Computed values

We ran HISS on Ca2YCu3 (P4/mmm) (on the lattice of Ca2YZn3) and found that its density of states within about 0.2 eV of the Fermi level is 0.656 states/eV per atom. We ran HSE06 on B$_7$N$_4$As$_3$ (I$\bar{4}$m2, No. 119) (on the lattice of B7N4P3) and found that its calculated smallest direct gap is 0.513 eV. We ran r²SCAN+rVV10 on CsScP$_2$Se$_2$S$_5$ (C2, No. 5) and found that its band centre from the valence band top (filled shells, Se 4p) is -1.64 eV, its electrons per atom (filled shells, S 3p) is 4.6 and its band centre from the valence band top (filled shells, S 3p) is -2.43 eV. We ran r²SCAN on VFe$_3$Al$_2$ (P$\bar{3}$m1, No. 164) (remark: the magnetic order is undecided) and found that its net magnetic moment is 0.00 μB per atom.